{"formula": "Sr3CrNiO6", "sg": "R-3c", "xc": "r2SCAN", "magnetic moment [μB/formula unit]": 0.00}
{"formula": "RbKTeO3", "sg": "P-3, no. 147", "xc": "r2SCAN", "magnetic moment [μB per formula unit]": 0.00}
{"formula": "SiSeS", "sg": "P21/c", "xc": "r2SCAN+rVV10", "magnetic moment per formula unit [μB]": 0.00}
{"formula": "CsTi15B24Sb6", "sg": "P-31m, no. 162", "xc": "r2SCAN+rVV10", "total magnetic moment per formula unit [μB]": 0.00}
{"formula": "intermetallic ScBeGa", "sg": "P6_3/mmc, no. 194", "xc": "r2SCAN", "net magnetic moment [μB/formula unit]": 0.00}
{"formula": "lithium nickel antimonide (Li2NiSb)", "sg": "F-43m, no. 216", "xc": "PBE", "magnetic moment [μB per formula unit]": 0.00}
{"formula": "Sc3Mo2Si3", "sg": "P63/mcm", "xc": "r2SCAN", "total magnetic moment per formula unit [μB]": 0.00}
{"formula": "rhodium tin boride (Rh4SnB2)", "sg": "I4/mcm, no. 140", "xc": "r2SCAN", "total spin moment [μB per formula unit]": 0.00}
{"formula": "UPS", "sg": "P4/nmm, no. 129", "xc": "TM", "magnetic moment per formula unit [μB]": 2.15}
{"formula": "iridium platinum boride (IrPtB2)", "sg": "Pmma, no. 51", "xc": "r2SCAN", "magnetic moment [μB per formula unit]": 0.00}
{"formula": "Ag3(CO3)2", "sg": "P-1, no. 2", "xc": "HSE06", "remark": "the magnetic order is undecided", "net magnetic moment [μB per formula unit]": 0.00}
{"formula": "CaC2-type lutetium dicarbide", "xc": "r2SCAN", "total spin moment per formula unit [μB]": 0.00}
{"formula": "Sc2TeSe2", "sg": "Imm2, no. 44", "xc": "r2SCAN+rVV10", "magnetic moment [μB per formula unit]": 0.00}
{"formula": "BiGeSe3", "sg": "R-3, no. 148", "xc": "HSE06+D3", "total magnetic moment per formula unit [μB]": 0.00}
{"formula": "titanium indium boride (Ti4In3B2)", "sg": "P-6m2, no. 187", "xc": "r2SCAN", "total spin moment [μB per formula unit]": 0.00}
{"formula": "vanadium iron cobalt silicide (VFeCoSi)", "sg": "F-43m, no. 216", "xc": "r2SCAN", "net moment per formula unit [μB]": 1.98}
{"formula": "LuScMn2Ru2Ge4", "sg": "C222, no. 21", "xc": "HSE06", "remark": "another spin order may be lower", "net magnetic moment [μB per formula unit]": 6.28}
{"formula": "intermetallic FePt3Ni12", "sg": "P4/mmm, no. 123", "xc": "r2SCAN", "magnetic moment [μB/formula unit]": 13.08}
{"formula": "zincblende beryllium sulfide", "xc": "HSE06", "total spin moment [μB per formula unit]": 0.00}
{"formula": "thallium gallium antimonide (Tl3GaSb4)", "sg": "Cm, no. 8", "xc": "r2SCAN+rVV10", "magnetic moment [μB/formula unit]": 0.00}
{"formula": "potassium strontium oxide (K2Sr8O9)", "sg": "R-3m, no. 166", "xc": "r2SCAN+rVV10", "net moment per formula unit [μB]": 0.00}
{"formula": "PbVOF4", "sg": "Fdd2", "xc": "r2SCAN", "remark": "another spin order may be lower", "magnetic moment per formula unit [μB]": 1.00}
{"formula": "lutetium scandium nitride (LuSc2N3)", "sg": "P-3m1, no. 164", "xc": "r2SCAN", "magnetic moment per formula unit [μB]": 0.00}
{"formula": "lanthanum titanium aluminum oxide (La3TiAl2O9)", "sg": "P4/mmm, no. 123", "xc": "vdW-DF", "remark": "another spin order may be lower", "magnetic moment per formula unit [μB]": 0.72}
{"formula": "yttrium zirconium nitride (Y3Zr2N4)", "sg": "P-3m1, no. 164", "xc": "r2SCAN+rVV10", "net magnetic moment [μB/formula unit]": 0.00}
{"formula": "Mg3SiS4Br2", "sg": "P-1, no. 2", "xc": "r2SCAN", "magnetic moment [μB per formula unit]": 0.00}
{"formula": "RhP", "sg": "Pnma", "xc": "r2SCAN", "magnetic moment [μB/formula unit]": 0.00}
{"formula": "titanium cobalt nickel germanide (TiCoNi2Ge2)", "sg": "P4mm, no. 99", "xc": "HISS", "remark": "another spin order may be lower", "total magnetic moment per formula unit [μB]": 3.47}
{"formula": "zincblende copper(I) fluoride", "xc": "r2SCAN+rVV10", "magnetic moment per formula unit [μB]": 0.1}
{"formula": "intermetallic Sc4AuGa3", "sg": "Pm, no. 6", "xc": "r2SCAN+rVV10", "remark": "the magnetic order is undecided", "net magnetic moment [μB per formula unit]": 0.42}
{"formula": "manganese aluminum oxide (Mn3Al8O18)", "sg": "R-3, no. 148", "xc": "r2SCAN+U", "remark": "the magnetic order is undecided", "magnetic moment [μB per formula unit]": 3.00}
{"formula": "CsNaSnSi5As4P2", "sg": "P2_1/m, no. 11", "xc": "r2SCAN", "net magnetic moment [μB/formula unit]": 0.00}